Computed values

Calculations on rhombohedral Mg$_{2}$Hg$_{2}$Zn$_{3}$Te$_{7}$ (R3m) with PBEsol yield a hole mass (harmonic mean over directions) of 0.194 m_e, a shear modulus (Hill average) of 15.81 GPa, a Young's modulus (Hill average) of 42.22 GPa, an elastic constant C11 of 67.57 GPa and an elastic constant C12 of 31.60 GPa.

With LDA, we obtain for monoclinic C$_{4}$H$_{4}$I$_{2}$HgN$_{2}$ (C2/c) (in the C$_{4}$H$_{4}$Br$_{2}$HgN$_{2}$ lattice) a hole mass (harmonic mean over directions) of 0.361 m_e.

With rVV10, we obtain for CaZnAsCl (R-3m) a hole mass (harmonic mean over directions) of 0.284 m_e, a shear modulus (Hill average) of 20.66 GPa, a Young's modulus (Hill average) of 51.98 GPa, an elastic constant C11 of 88.72 GPa and an elastic constant C12 of 29.35 GPa.

Calculations on Cs2Li4Ac2BiSb3 (Cm) with PBEsol yield a hole mass (harmonic mean over directions) of 0.254 m_e.

Calculations on Al2 As1 Ga1 In1 Sb3 (Cm) with r²SCAN (remark: doubtful: the gap is so narrow that the bands may be inverted) yield a hole mass (harmonic mean over directions) of 0.082 m_e.

With PBEsol+D3, we obtain for a 2D sheet of monoclinic Bi$_{2}$Sb$_{4}$S$_{4}$Te$_{5}$ (Cm) (1L) a hole mass (harmonic mean over directions) of 0.287 m_e.

Calculations on monoclinic K$_{2}$Te$_{5}$ (C2/m) with MS1 (remark: doubtful: the gap is so narrow that the bands may be inverted) yield a hole mass (harmonic mean over directions) of 0.362 m_e.

Calculations on trigonal RbMgInCl$_{6}$ (P312) with PBEsol (remark: doubtful) yield a hole mass (harmonic mean over directions) of 2.274 m_e.